Simulation summary

Pb2Nb2O3(SeO3)4 [C2/c], on the r2SCAN structure; B3LYP; computed E_gap 4.25 eV; vs experiment: Pb2Nb2O3(SeO3)4 (monoclinic): band gap 3.15 eV